Computed values

| Formula | Space group | Case | Theory | Remark | Result |
|---|---|---|---|---|---|
| Rb2Ba(SeO3)2 | R-3m, #166 | - | r²SCAN+rVV10 | - | quadrupole coupling size (Ba) 13.5 MHz; highest NQR line (Ba) 6.76 MHz; field gradient Vzz (Se) -34.3 ×10²¹ V/m²; field gradient's asymmetry (Se) 0.00; field gradient Vzz (O) 13.0 ×10²¹ V/m²; field gradient's asymmetry (O) 0.12 |
| Sc3InN2 | P63/mmc, #194 | - | r²SCAN | - | nearest neighbours (Sc–N) 2.19 Å; nearest neighbours (Sc–In) 3.15 Å |
| γ′-Ni4N | - | (001) biaxial strain, ε = -2.4% | PBEsol | - | volume 9.6 Å³ per atom |
| Zn2In2Bi | P4/mbm, #127 | - | r²SCAN | - | unscreened plasma energy of free electrons 6.89 eV; least unscreened plasma energy over polarisations 6.71 eV; lowest plasmon 11.36 eV; plasmonic quality −ε1/ε2 at 633 nm 1.4; sunlight absorbed by an opaque piece 16 %; daylight through a 10 nm film 13 % |
| TiPd6In | P4/mmm, #123 | neutral Ti_Pd defect (next to 8 Pd and 4 Ti), relative to the pure elements, supercell of 32 atoms | rMS-RPBEl | doubtful: it includes the strain energy of another functional's geometry | formation energy -0.17 eV |
| RaLaNiRuO6 | I-4, #82 | - | r²SCAN+U | - | net magnetic moment 0.00 μB per atom |
| CdSe (000-1) with a TiIr3 overlayer | - | - | r²SCAN with HSE06 band edges | this method failed its lab check | electron barrier 0.43 eV; hole barrier 0.99 eV |
| CoSbP | P21/c, #14 | - | r²SCAN + SOC | The undoped crystal's own electrons and holes change the coefficient by 10 μV/K or more up to 10¹⁸ per cm³ at 300 K, up to 10¹⁹ at 600 K and up to 10²⁰ at 900 K, and the second set's often at heavier doping and lower temperature too. Those values hang on the gap, and on giving electrons and holes the same relaxation time. r2SCAN usually makes a gap too narrow. HSE06 gives these bands a gap of 0.28 eV | undoped conductivity over relaxation time (300 K) 0.058 ×10¹⁸ per Ω m s; undoped conductivity over relaxation time (600 K) 1.2 ×10¹⁸ per Ω m s; undoped conductivity over relaxation time (900 K) 4.4 ×10¹⁸ per Ω m s |
| a-HfO2 | - | Re_Hf defect | HSE06 | this method missed its lab check; a learned potential made the glass | standard deviation over sites of the vertical level above valence band (charge +3 to +2) 0.18 eV; standard deviation over sites of the vertical level above valence band (charge +2 to +3) 0.04 eV; standard deviation over sites of the vertical level above valence band (charge +2 to +1) 0.31 eV; standard deviation over sites of the vertical level above valence band (charge +1 to +2) 0.17 eV; standard deviation over sites of the vertical level above valence band (charge +1 to 0) 0.13 eV; standard deviation over sites of the vertical level above valence band (charge 0 to +1) 0.38 eV |
| Mn2CoGa | F-43m, #216 | - | HSE06 | doubtful: the run may have ended in a false, metastable or unconverged electronic or spin state | density of states within about 0.2 eV of the Fermi level 0.517 states/eV per atom; spin polarisation near the Fermi level -55.57 %; largest spin moment on one atom 4.262 μB |
| BaNiF6 | R-3m, #166 | - | GW (G0W0@r²SCAN) | - | calculated band gap 5.12 eV |
| KY2CuS4 | Cmcm, #63 | n-type conduction | r²SCAN + SOC | - | Seebeck coefficient at 600 K (doping 1e+18 per cm³) -582 μV/K; Seebeck coefficient at 600 K (doping 1e+19 per cm³) -385 μV/K; Seebeck coefficient at 600 K (doping 1e+20 per cm³) -196 μV/K; Seebeck coefficient at 600 K (doping 1e+21 per cm³) -50 μV/K |
| stillwellite-type BaBPO5 | - | - | r²SCAN | - | refractive indices for light polarised (across c) 1.653; refractive indices for light polarised (along c) 1.682 |
| Ti2PtAl | F-43m, #216 | - | r²SCAN | - | net magnetic moment 0.75 μB per atom |
| SrNiZnGa | R3m, #160 | - | r²SCAN | metallic, and in good metals electrons carry most of the heat | bulk over shear modulus 2.20; longitudinal sound speed 4.22 km/s; transverse sound speed 2.24 km/s; mean sound speed 2.51 km/s; Debye temperature 271 K; minimum lattice thermal conductivity 0.64 W/(m K) |
| YBO2Se | Cmc21, #36 | uniaxial strain ε = -1.2% along [010] | HSE06 | doubtful | hole mass (harmonic mean over directions) 0.705 m_e |
| La2InGa3Al4 | Amm2, #38 | under uniaxial strain of +1.6% in the [001] direction, other dimensions fixed | HSE06 | - | density of states within about 0.2 eV of the Fermi level 0.437 states/eV per atom; energy relative to the unstrained cell 1.889 meV/atom; uniaxial stress, positive in tension 1.694 GPa |
| Cu8Zn | I4/mmm | - | r²SCAN | - | reflectance (450 nm) 58 %; reflectance (550 nm) 67 %; reflectance (633 nm) 82 %; reflectance (650 nm) 85 % |
| MgTi2S4 | C2/m, #12 | - | r²SCAN | - | mean field temperature 681 K; Curie Weiss temperature 681 K |
| BaPb2SnTe4 | P2/m | - | PBEsol | - | bulk modulus 41 GPa |
| AuSb2O6 | P42/mnm, #136 | - | r²SCAN | - | sizes of spin moments (with spin-orbit coupling, Au) 0.44 μB |
| Li2InNpO6 | R3, #146 | - | r²SCAN | - | energy above hull 77 meV/atom; cohesive energy 5.03 eV/atom; density 6.61 g/cm³; formation energy with spin-orbit coupling -2.374 eV/atom |
| antiperovskite Ca3SbN | - | - | derived from AMSET without the carriers' screening of phonons (r²SCAN's bands fitted to HSE06's, with spin-orbit coupling), and from the phonons' Boltzmann equation (r²SCAN+rVV10) | - | peak figure of merit with holes at 600 K for the lattice scaled from 300 K 0.095 |
| Mg12Ga6Sn | R-3 | - | r²SCAN | - | mean Bader basin volume (Mg) 8.6 Å³; mean Bader basin volume (Ga) 37.3 Å³; mean Bader basin volume (Sn) 54.5 Å³ |